{"compound": "Rh₄SiP", "space_group": "R3̄m", "method": "DFT-r2SCAN", "4d-projected local density of states at the Fermi level per eV per rhodium atom": 0.46, "3p-projected local density of states at the Fermi level per eV per silicon atom": 0.19, "3p-projected local density of states at the Fermi level per eV per phosphorus atom": 0.20}